Formula & Space group & Method & Result \\
\hline
AlBNAs & P-6m2 & r2SCAN+rVV10 & unit-cell volume 67.55 Å³; number of atoms in the cell 4; volume per atom 16.89 Å³ \\
ordered In0.5Ga0.5As0.5Sb0.5 & R3m & PBE & unit cell volume (hexagonal axes, 12 atoms) 357.9 Å³; volume per atom 29.82 Å³ \\
ZnN2 & C2/m & r2SCAN+rVV10 & cell volume V 80.14 Å³; number of formula units Z 2 \\
KTl2MoF6 & Fm-3m & PBE & unit cell volume (Z = 4) 779.6 Å³; volume per atom 19.49 Å³ \\
Na2LaScTe4 & P2/m & PBEsol & cell volume V (Z = 1) 247.6 Å³ \\
Ga3AlAs3N & Pmm2 & PBEsol & unit cell volume 151.9 Å³; number of formula units Z 1 \\
Y2O3 & P4_2/mcm & PBEsol & volume of the unit cell (Z = 2) 156.0 Å³ \\
Rb2MgZn2S4 & C2/m & SevenNet-0 (machine-learned potential) & unit cell volume (18 atoms) 439.0 Å³; volume per atom 24.39 Å³ \\
CoSb3C8N8H20F24 & P1 & r2SCAN+rVV10 & unit-cell volume 663.7 Å³; number of formula units Z 1; volume per atom 10.37 Å³ \\
BeMnAlO4 & Pnma & r2SCAN+U & unit cell volume 247.8 Å³; number of formula units Z 4 \\
Mn11ScGe11O33(BO3) & P1 & r2SCANh & unit cell volume 696.0 Å³; number of atoms in the cell 60 \\
SrSb2Te4 & R-3m & r2SCAN & cell volume V (hexagonal axes) 744.9 Å³; number of atoms in the cell 21 \\